{"formula": "BaSr11Fe8O24", "sg": "C2/m", "case": "(110) surface", "xc": "r2SCAN+U", "surface formation energy [J m-2]": 0.88}
{"formula": "hexagonal Ba3InRu2O9", "sg": "P63/mmc", "case": "(20-21) facet", "xc": "r2SCAN", "remark": "may be polar", "surface formation energy [J m-2]": 1.02}
{"formula": "triclinic TlCu3In6SiTe13", "sg": "P1", "case": "(110) facet", "xc": "r2SCAN", "remark": "may be polar", "surface formation energy [J m-2]": 0.33}
{"formula": "cubic PtAg7", "sg": "Fm-3m", "case": "(211) facet", "xc": "r2SCAN", "surface formation energy [J m-2]": 1.16}